When Mn2CrTiS6 (R3) is calculated with SevenNet-0 (machine-learned potential) (remark: not the ground state), the unit-cell volume (hexagonal axes, Z = 3) is 459.7 Å³.

We ran PET-OMat-S (machine-learned potential) on δ-hafnium dihydride and found that its unit-cell volume is 105.1 Å³ and its number of formula units Z is 4.

When cubic distrontium silicide (Fm-3m) is calculated with DFT (r2SCAN), the unit-cell volume (Z = 4) is 444.3 Å³.

When ZrSnSiO6 (Cm) is calculated with r2SCAN+rVV10, the unit-cell volume (Z = 8) is 828.7 Å³.

We ran DFT (PBEsol) on CrAu3 (I4/mmm) and found that its unit-cell volume (8 atoms) is 130.5 Å³.

We ran DFT (r2SCAN) on Cr5Rh (P4/mmm) (remark: doubtful) and found that its unit-cell volume is 79.29 Å³, its number of atoms in the cell is 6 and its volume per atom is 13.21 Å³.

When Ga3P2As (Imm2) is calculated with PET-OMat-S (machine-learned potential), the unit-cell volume (12 atoms) is 261.4 Å³.

When LaNi5In (P63/mmc) is calculated with DFT (r2SCAN), the unit-cell volume (28 atoms) is 415.2 Å³.

When CaBi2ZrO6 (R-3) is calculated with DFT (PBEsol), the unit-cell volume (hexagonal axes) is 452.7 Å³ and the number of atoms in the cell is 30.

We ran DFT (PBEsol) on Sc4IrRh3Pt4Zn4 (P-43m) and found that its unit-cell volume (16 atoms) is 238.2 Å³ and its volume per atom is 14.89 Å³.

We ran r2SCAN+U on VSiO(PO4)2 (P4/ncc) and found that its unit-cell volume (52 atoms) is 622.4 Å³ and its volume per atom is 11.97 Å³.

We ran r2SCAN+rVV10 on La2InGe2 (P4/mbm) and found that its unit-cell volume (10 atoms) is 261.4 Å³ and its volume per atom is 26.14 Å³.

When ScGa4Al3N8 (Pm) is calculated with DFT (r2SCAN), the unit-cell volume (16 atoms) is 182.5 Å³.

When Fe3Ni2 (P4/mmm) is calculated with EAM (force field) (remark: doubtful: it relaxed to a cell whose proportions differ from the given one's by over 8%), the unit-cell volume is 105.7 Å³ and the number of formula units Z is 2.

We ran DFT (r2SCAN) on RhPd3Cu4 (I4/mmm) and found that its unit-cell volume (Z = 2) is 209.8 Å³ and its volume per atom is 13.11 Å³.

When CaNi3 (R-3m) is calculated with PBEsol+U, the unit-cell volume (hexagonal axes, 12 atoms) is 194.6 Å³ and the volume per atom is 16.22 Å³.

When In5S5Cl (P21/m) is calculated with DFT (r2SCAN), the unit-cell volume (22 atoms) is 537.2 Å³.

We ran DFT (r2SCAN) on Zr4Rh5Ir (C2/m) and found that its unit-cell volume (Z = 2) is 334.6 Å³ and its volume per atom is 16.73 Å³.

When hexagonal InGaO3 (P63/mmc) is calculated with DFT (r2SCAN), the unit-cell volume (10 atoms) is 115.0 Å³.

When Ni3In2S2 (R-3m) is calculated with DFT (r2SCAN), the unit-cell volume (hexagonal axes, Z = 3) is 337.5 Å³ and the volume per atom is 16.07 Å³.

When Cs2TlBiCl6 (Fm-3m) is calculated with DFT (r2SCAN), the unit-cell volume (40 atoms) is 1496 Å³.

When La3LuCu4O4 (I4mm) is calculated with DFT (PBEsol), the unit-cell volume (24 atoms) is 437.4 Å³.

When aluminum vanadate (F-43m) is calculated with DFT (r2SCAN), the unit-cell volume (Z = 4) is 504.0 Å³ and the volume per atom is 21.00 Å³.

When Al3B2As5 (Imm2) is calculated with r2SCANh, the unit-cell volume is 376.7 Å³ and the number of atoms in the cell is 20.